{"compound": "ordered GeSe0.25S0.75", "space_group": "Pm, no. 6", "method": "r2SCAN + spin-orbit coupling", "remark": "The undoped crystal's own electrons and holes change the coefficient by 10 μV/K or more up to 10¹⁹ per cm³ at 900 K, and the second set's often at heavier doping and lower temperature too. Those values hang on the gap, and on giving electrons and holes the same relaxation time. r2SCAN usually makes a gap too narrow. HSE06 gives these bands a gap of 1.05 eV", "undoped carriers of each sign (600 K) [per cm³]": 3.3e+16, "undoped carriers of each sign (900 K) [per cm³]": 9.1e+17}
{"compound": "CuAgAl2S3Te", "space_group": "Pm, no. 6", "method": "GGA-PBEsol", "formation energy [eV per atom]": -0.56}
{"compound": "Sr3ScAs3", "space_group": "Pnma, no. 62", "method": "r2SCAN+rVV10", "nearest neighbours (Sc–As) [Å]": 2.65, "nearest neighbours (Sr–As) [Å]": 3.08}
{"compound": "IrGe2", "space_group": "Pnnm, no. 58", "method": "r2SCAN meta-GGA", "elastic constant (C11) [GPa]": 293, "elastic constant (C12) [GPa]": 147, "elastic constant (C13) [GPa]": 88.8, "elastic constant (C22) [GPa]": 234, "elastic constant (C23) [GPa]": 72.3, "elastic constant (C33) [GPa]": 247}
{"compound": "MnAlSi2", "space_group": "Cmcm", "method": "r2SCAN meta-GGA", "formation energy [eV per atom]": 0.05}
{"compound": "Ni3Al4", "space_group": "R-3m", "method": "r2SCAN meta-GGA", "density of states within about 0.2 eV of the Fermi level [states/eV per atom]": 0.466}
{"compound": "amorphous O63.64Zr18.18Al18.18", "system": "Si incorporated on the O site", "method": "HSE06 hybrid DFT", "remark": "this method missed its lab check; a learned potential made the glass; only 3 of 6 sites gave a value", "standard deviation over sites of the vertical level above valence band (charge 0 to -1) [eV]": 0.02, "standard deviation over sites of the vertical level above valence band (charge -1 to -2) [eV]": 0.68}
{"compound": "Ru3Ni2GeSi4", "space_group": "Amm2, no. 38", "system": "using the Co3Ni2GeSi4 cell parameters", "method": "GAM", "density of states within about 0.2 eV of the Fermi level [states/eV per atom]": 0.213}
{"compound": "YTi2", "space_group": "Cmcm, no. 63", "method": "r2SCAN meta-GGA", "net magnetic moment [μB per atom]": 0.00}
{"compound": "TiMnRh2", "space_group": "P4/mmm", "method": "r2SCAN meta-GGA", "absorption of a small sphere in water (400 to 700 nm) [μm²/μm³]": 9.1, "absorption of a small sphere in water (700 to 1350 nm) [μm²/μm³]": 3.8}
{"compound": "amorphous Ga2O3", "system": "Cl on O's site, mean over sites", "method": "HSE06 hybrid DFT", "remark": "this method failed its lab check; a learned potential made the glass; only 3 of 6 sites gave a value; often metastable", "transition level above valence band (+1/0) [eV]": 4.13, "transition level below conduction band (+1/0) [eV]": -0.35}
{"compound": "AlNb3O6", "space_group": "R-3, no. 148", "method": "r2SCAN meta-GGA", "formation energy [eV per atom]": -2.71}
{"compound": "B2 SmTl", "method": "r2SCAN meta-GGA", "interband ε2 (3 eV)": 9.5, "interband ε2 (5 eV)": 9.1}
{"compound": "Mg12In3Bi", "space_group": "P4/mmm, no. 123", "system": "Cu incorporated on the Mg sublattice (site 1 of 5), site fraction 1/24", "method": "BEEF-vdW", "remark": "doubtful", "density of states within about 0.4 eV of the Fermi level [states/eV per atom]": 0.383}
{"compound": "kyawthuite (BiSbO4)", "method": "HSE06 hybrid DFT", "computed band gap [eV]": 4.33}
{"compound": "Ni2Sc2O7", "space_group": "Fd-3m, no. 227", "system": "Mg incorporated on the Sc sublattice", "method": "HSE06 hybrid DFT", "remark": "further charges may be stable", "transition level above valence band (0/-1) [eV]": 0.49, "transition level below conduction band (0/-1) [eV]": 1.52}
{"compound": "MgBeSn2As4", "space_group": "I-4, no. 82", "method": "B3LYP", "computed least direct gap [eV]": 1.36, "computed band gap with spin-orbit coupling [eV]": 1.24, "density [g/cm³]": 4.60, "energy above competing phases [meV/atom]": 23}
{"compound": "Pd5RhTe12", "space_group": "C2/m, no. 12", "method": "r2SCAN+rVV10", "field gradient Vzz (Rh) [×10²¹ V/m²]": 3.54, "field gradient's asymmetry (Rh)": 0.03}
{"compound": "Fm-3m HfN(100) on Pmmn TaNi3(010)", "method": "r2SCAN+rVV10", "work of separation [J/m²]": 3.49, "shortest distance across [Å]": 1.94, "contact potential [eV]": -2.54}
{"compound": "CaAg2O4", "space_group": "I41/a, no. 88", "method": "r2SCAN, harmonic", "top of the phonon spectrum by r2SCAN [cm⁻¹]": 651, "lowest phonon among the waves that double the cell (negative if imaginary) by r2SCAN [cm⁻¹]": 84, "ratio of the lowest phonon gap's upper edge to its lower (1 if there is no gap) by r2SCAN": 1.16, "root-mean-square displacement of Ag along one axis at 0 K by r2SCAN [Å]": 0.0329, "mean frequency of Ag's vibrations by r2SCAN [cm⁻¹]": 205, "mean force constant of Ag by r2SCAN [N/m]": 401}
{"compound": "CaLaCu4Si2", "space_group": "P-6m2, no. 187", "method": "r2SCAN meta-GGA", "electrons per atom (filled shells, La 5d)": 2.2, "band centre from the Fermi level (filled shells, La 5d) [eV]": -2.12, "electrons per atom (filled shells, La 4f)": 0.2, "band centre from the Fermi level (filled shells, La 4f) [eV]": -1.97, "electrons per atom (filled shells, Cu 3d)": 9.7, "band centre from the Fermi level (filled shells, Cu 3d) [eV]": -3.63}
{"compound": "Sr2Cu5F14", "space_group": "C2/c, no. 15", "method": "r2SCAN meta-GGA", "energy above hull [meV/atom]": 22, "cohesive energy [eV/atom]": 4.19, "density [g/cm³]": 4.86}
{"compound": "Ba2PbTi4SnO12", "space_group": "Pmm2, no. 25", "method": "r2SCAN meta-GGA", "computed band gap [eV]": 1.94}
{"compound": "SrCo2SbN", "space_group": "Cmcm", "method": "r2SCAN meta-GGA", "states at Fermi level with spin-orbit coupling [per eV per atom]": 0.27}
{"compound": "LaTi2Al20", "space_group": "Fd-3m, no. 227", "system": "neutral missing Al atom, 16c site (0, 0, 0), under Al-rich conditions", "method": "r2SCAN meta-GGA", "formation energy [eV]": 0.69}
{"compound": "Rb2WCl2F4", "space_group": "C2/m, no. 12", "method": "r2SCAN+U shifted to the HSE06 gap", "computed onset above band gap [eV]": 1.43, "onset of direct absorption at 10 per μm [eV]": 6.03, "direct absorption at 589 nm [per μm]": 0.00, "efficiency of an ideal solar cell 0.5 μm thick by direct absorption [%]": 0.6}
{"compound": "C6H22B10Ge2", "space_group": "P2/c", "method": "HSE06 hybrid DFT", "computed band gap [eV]": 5.85}
{"compound": "Mg8Ni2Pd", "space_group": "C2/m", "method": "r2SCAN meta-GGA", "reflectance (450 nm) [%]": 70, "reflectance (550 nm) [%]": 68, "reflectance (633 nm) [%]": 64, "reflectance (650 nm) [%]": 63}
{"compound": "Y2PtIn8", "space_group": "P4/mmm, no. 123", "method": "r2SCAN meta-GGA", "mean Bader charge (Y) [e]": 1.48, "mean Bader charge (Pt) [e]": -1.33, "mean Bader charge (In) [e]": -0.20}
{"compound": "BaMn(PO4)2", "space_group": "P-3", "system": "at 600 K", "method": "r2SCAN+U", "lattice thermal conductivity within one 100 nm grain (a) [W/(m K)]": 2.6, "lattice thermal conductivity within one 100 nm grain (b) [W/(m K)]": 2.6, "lattice thermal conductivity within one 100 nm grain (c) [W/(m K)]": 1.1}
{"compound": "Sr3AgGa2", "space_group": "Cmmm, no. 65", "method": "r2SCAN meta-GGA", "elastic constant (C11) [GPa]": 62.0, "elastic constant (C12) [GPa]": 11.5, "elastic constant (C13) [GPa]": 24.4, "elastic constant (C22) [GPa]": 61.9, "elastic constant (C23) [GPa]": 22.5, "elastic constant (C33) [GPa]": 52.7}
{"compound": "Ti3PtN", "space_group": "R-3c", "method": "r2SCAN meta-GGA", "volume [Å³ per atom]": 13.6}